Calculated properties

r²SCAN gives BaSn (space group I41/amd) (remark: metallic, and in good metals electrons carry most of the heat) a bulk-to-shear modulus ratio of 1.68, a longitudinal sound velocity of 3.08 km s⁻¹, a shear-wave speed c_s of 1.77 km s⁻¹, an average speed of sound of 1.97 km s⁻¹, a θ_Debye of 171 K and a κ_L,min of 0.31 W m-1 K-1.

r²SCAN predicts that orthorhombic Sn5Si3 (tin silicide) (space group Amm2) has a lowest optical phonon frequency at Γ (imaginary shown as negative) of 37.17 cm^-1.

r²SCAN gives tetragonal Y2ScP2 (yttrium scandium phosphide) (space group P4/mbm) an average volume per atom of 21 Å^3/atom.

HSE gives monoclinic CsTiP2S8 (space group Cc) a calculated lowest direct bandgap of 2.43 eV and a calculated band gap including spin-orbit coupling of 2.43 eV.

r²SCAN gives Fe4Rh3Pt2 (space group C2/m) a 46 component of the elastic stiffness tensor in Voigt notation of 3.1 GPa.

r²SCAN with HSE06 band edges gives a cadmium vacancy defect in rhombohedral CdSnF6 (cadmium tin fluoride) (space group R-3) (remark: further charges may be stable) a number of unpaired electrons (q = -1) of 1 and a number of unpaired electrons (q = -2) of 0.00.

r²SCAN gives monoclinic NiRhS4 (nickel rhodium sulfide) (space group P21/c) a ΔH_f of -0.5 eV per atom.

r²SCAN with HSE06 band edges predicts that O-terminated diamond(111) contacted by NiSb (remark: this method failed its lab check) has an electron barrier height of 4.21 eV and a hole barrier height of 1.08 eV.

r²SCAN0 predicts that monoclinic In5Al3As8 (indium aluminum arsenide) (space group Cm) has a calculated largest gap near E_F of 2.046 eV and a calculated HOMO-LUMO gap of 2.046 eV.

r²SCAN predicts that orthorhombic PdPtS2 (palladium platinum sulfide) (space group Pmmm) (T = 300 K) has a frequency ω at which the normalized cumulative κ_L of 100 nm grains reaches 50% of 87 cm^-1 and a frequency ω at which the normalized cumulative κ_L of 100 nm grains reaches 90% of 166 cm^-1.

r²SCAN gives monoclinic Ca2MoO5 (calcium molybdenum oxide) (space group C2) a vibrational free energy at 50 K of 66 meV atom⁻¹, a vibrational free energy at 100 K of 65 meV atom⁻¹, a vibrational free energy at 200 K of 55 meV atom⁻¹, a vibrational free energy at 298 K of 39 meV atom⁻¹, a vibrational free energy at 600 K of -49 meV atom⁻¹ and a vibrational free energy at 1000 K of -220 meV atom⁻¹.

GGA-PBEsol predicts that Mn2As (space group P4/nmm) has a lowest optical phonon frequency at Γ (imaginary shown as negative) of 68.21 cm^-1.

HSE gives trigonal BaMnWO6 (barium manganese tungsten oxide) (space group P312) (ε_[11-20] = -1%, uniaxial) a lowest optical phonon frequency at Γ (imaginary shown as negative) of 73.52 cm^-1.

WC predicts that hexagonal Ti2AlN (titanium aluminum nitride) (space group P63/mmc) has an average DOS within approximately ±0.2 eV of the Fermi level of 0.468 states/eV per atom.

r²SCAN predicts that tetragonal Sc-Zr-Ga compound Sc3ZrGa12 (space group P4/mmm) has a 11 component of the elastic stiffness tensor in Voigt notation of 153 GPa, a 12 component of the elastic stiffness tensor in Voigt notation of 55.2 GPa, a 13 component of the elastic stiffness tensor in Voigt notation of 54.6 GPa, a 33 component of the elastic stiffness tensor in Voigt notation of 153 GPa, a 44 component of the elastic stiffness tensor in Voigt notation of 29.6 GPa and a 66 component of the elastic stiffness tensor in Voigt notation of 31.3 GPa.

r²SCAN+U predicts that orthorhombic CuRu3O8 (copper ruthenium oxide) (space group Cmmm) has an average volume per atom of 10 Å^3/atom.

r²SCAN + spin-orbit coupling predicts that RbCa2NpO6 (space group R3) has a SOC-induced valence-band spin splitting of 44 meV, a k-linear spin-splitting coefficient of the valence band of 0.21 eV Å and a spin splitting of the conduction band of 29 meV.

r²SCAN gives orthorhombic Sc-Rh-Au compound Sc5Rh6Au (space group Immm) a real relative permittivity (n² − k²) at 633 nm of -2.3 and an imaginary part of the dielectric constant at a wavelength of 633 nm of 14.

LAK predicts that cubic Sr2MnReO6 (strontium manganese rhenium oxide) (space group Fm-3m) (at 4 gigapascals) (remark: doubtful) has an average DOS within approximately ±0.2 eV of the Fermi level of 0.406 states/eV per atom, a spin polarisation of the electronic states near the Fermi level of -28.66 % and a largest atomic spin magnetic moment of 3.539 μB.

r²SCAN+rVV10 gives InAs(100) on a GaSb(100) substrate, lattice match 2 a minimum distance across the interface of 2.50 Å.

r²SCAN predicts that hexagonal Mo-Mn compound Mo4Mn3 (space group P6/mmm) has an ε_2^inter(0.5 eV) of 121, an ε_2^inter(0.75 eV) of 82, an ε_2^inter(1 eV) of 70, an ε_2^inter(1.25 eV) of 56, an ε_2^inter(1.5 eV) of 43 and an ε_2^inter(2 eV) of 32.

r²SCAN with HSE06 band edges gives As vacancy in BeSiAsP (space group I212121) a PL FWHM (300 K, hole capture, initial charge 0) of 0.24 eV.

r²SCAN+rVV10 predicts that monoclinic CaLa5P6 (calcium lanthanum phosphide) (space group C2/m) has a La 5d orbital occupancy per atom of 1.9, a La 4f orbital occupancy per atom of 0.2, an occupied La 4f band centre relative to E_F of -0.74 eV, a P 3p orbital occupancy per atom of 4.0 and an occupied P 3p band centre relative to E_F of -1.08 eV.

HSE12s gives ScAuHg (space group P4/mmm) an average DOS within approximately ±0.2 eV of the Fermi level of 0.358 states/eV per atom.

RPBE predicts that orthorhombic KV2O4(IO3)3 (space group Ima2) (remark: it relaxed far from the starting structure) has a ΔH_f of -1.0 eV per atom.

r²SCAN+rVV10 gives trigonal CaAcInBr6 (calcium actinium indium bromide) (space group P-31c) a convex hull distance ΔE_hull of 93 meV atom⁻¹, a cohesive energy per atom of 3.86 eV per atom, a crystal density of 4.18 g/cc and an E_form (SOC) of -1.897 eV per atom.

r²SCAN predicts that cubic Li-Ag-Al compound Li2AgAl (space group F-43m) has a superconducting gap Δ of 0.026 meV, a London penetration length of 30 nm, a superconducting coherence length of 6500 nm, an electronic specific heat coefficient γ including electron-phonon enhancement of 4.0 mJ/(K² mol of formula units), a spin-summed density of states at the Fermi energy of 0.31 per eV per atom and a plasma frequency ω_p of 7.8 eV.

r²SCAN gives orthorhombic Y-Pt-Al compound YPt2Al5 (space group Immm) a B_0 of 119 GPa.

r²SCAN predicts that Sr3RhCu3 (space group C2/m) has a plasma frequency ω_p of 2.76 eV, an rms electron group velocity at E_F of 4.38 ×10⁵ m/s, a product of electrical resistivity ρ and carrier mean free path λ of 31.1 ×10⁻¹⁶ Ω m², a lowest free-carrier plasma energy of 2.34 eV, a ħω_p (max) of 3.03 eV and a ρλ product along the best axis of 26.9 ×10⁻¹⁶ Ω m².

DD-RSH-CAM with spin-orbit coupling predicts that rocksalt magnesium telluride has a calculated excess of the smallest direct bandgap over the fundamental bandgap at the DD-RSH-CAM level of 2.03 eV.

r²SCAN gives the (210) surface of La2InGe2 (space group P4/mbm) (ending in Ge over Ge and La) an E_vac − E_F of 3.4 eV.

HSE gives N on O's site next to Sc on Mg's site in MgO (space group Fm-3m) a (2+/1+) thermodynamic transition level above the valence band edge of 0.41 eV, a (2+/1+) thermodynamic transition level below the conduction band edge of 6.13 eV, a (1+/0) thermodynamic transition level above the valence band edge of 1.51 eV and a donor ionization energy (1+/0) of 5.03 eV.